Calculated properties

Within r²SCAN+D4, monoclinic S$_4$I [C2/c, #15] is found to have a net magnetic moment of 0.00 μB/formula unit.

Na3EuBi2S6 [C2/m] was studied in DFT-PBEsol (remark: another spin order may be lower), where its magnetic moment equals 6.01 μB per formula unit.

Within LDA+U, monoclinic SrMnCl$_4$ [P2/m, #10] (remark: another spin order may be lower) is found to have a magnetic moment of 5.00 μB/formula unit.

Within DFT-r2SCAN, CoPt2Ni [Pmm2] (remark: another spin order may be lower) is found to have a net magnetic moment per f.u. of 3.64 μB.

Within r²SCAN+U, alluaudite-type AgCo$_3$(HPO$_4$)$_2$(PO$_4$) is found to have a net magnetic moment of 3.00 μB/formula unit.

CsCl-type CoFe was studied in LDA (VWN), where its net moment per formula unit equals 4.48 μB.

tetragonal SrTh$_2$N$_2$F$_4$ [I4/mmm, #139] was studied in r²SCAN+rVV10, where its total magnetic moment per formula unit equals 0.00 μB.

trigonal KScMnCl$_6$ [P312, #149] was studied in r²SCAN+rVV10 (remark: another spin order may be lower), where its net moment per formula unit equals 5.00 μB.

Within DFT-PBEsol, cubic EuSe (europium monoselenide) [Fm$\bar{3}$m, #225] is found to have a total spin moment of 6.94 μB/formula unit.

Within vdW-DF-cx, Ru2Ir3Co2 [C2/m] (remark: another spin order may be lower) is found to have a net moment per formula unit of 2.24 μB.

Within DFT-r2SCAN, tetragonal V$_2$Au$_3$ [P4/nmm, #129] is found to have a total spin moment of 0.00 μB per formula unit.

Ca2VWO6 [P21/c] was studied in r²SCAN+rVV10, where its net magnetic moment per f.u. equals 0.00 μB.